1. C13H14BrNO4 (C2, monoclinic): r²SCAN+rVV10 shifted to the HSE06 gap refractive index at long wavelengths 1.71, electronic permittivity 2.91, refractive index at 589 nm 1.74, birefringence at long wavelengths 0.143, birefringence at 589 nm 0.163, Abbe number 29
2. Sr2AgF6 (P-1): r²SCAN shifted to the HSE06 gap refractive index at long wavelengths 1.56, electronic permittivity 2.44, refractive index at 589 nm 1.59, birefringence at long wavelengths 0.148, birefringence at 589 nm 0.177, Abbe number 26
3. GdI2Cl (C2/m, monoclinic): r²SCAN+rVV10 shifted to the HSE06 gap refractive index at long wavelengths 1.90, electronic permittivity 3.62, refractive index at 589 nm 1.95, birefringence at long wavelengths 0.089, birefringence at 589 nm 0.103, Abbe number 24
4. RbK2YCl6 (R3, rhombohedral): r²SCAN+rVV10 shifted to the HSE06 gap refractive index at long wavelengths 1.58, electronic permittivity 2.50, refractive index at 589 nm 1.60, birefringence at long wavelengths 0.005, birefringence at 589 nm 0.005, Abbe number 44
5. Rb3Li2PdF9 (P-3m1, trigonal): r²SCAN shifted to the HSE06 gap refractive index at long wavelengths 1.57, electronic permittivity 2.46, refractive index at 589 nm 1.59, birefringence at long wavelengths 0.015, birefringence at 589 nm 0.020, Abbe number 32
6. CsK2PbCl5 (Immm, orthorhombic): r²SCAN+rVV10 shifted to the HSE06 gap refractive index at long wavelengths 1.72, electronic permittivity 2.95, refractive index at 589 nm 1.76, birefringence at long wavelengths 0.070, birefringence at 589 nm 0.095, Abbe number 21
7. ZnInF5 (C2/c): r²SCAN shifted to the HSE06 gap refractive index at long wavelengths 1.48, electronic permittivity 2.19, refractive index at 589 nm 1.49, birefringence at long wavelengths 0.019, birefringence at 589 nm 0.021, Abbe number 74
8. YPd2F11 (I4/mcm, tetragonal): r²SCAN shifted to the HSE06 gap refractive index at long wavelengths 1.79, electronic permittivity 3.22, refractive index at 589 nm 1.85, birefringence at long wavelengths 0.096, birefringence at 589 nm 0.123, Abbe number 17